[G0W0 with the Bethe-Salpeter equation (from r2SCAN)] barite-type CaSO4 (Pnma): calculated optical gap by G0W0 and the Bethe-Salpeter equation = 8.95 eV, energy of the lowest direct exciton by G0W0 and the Bethe-Salpeter equation = 8.99 eV, calculated binding energy of the exciton that the optical gap counts = 0.95 eV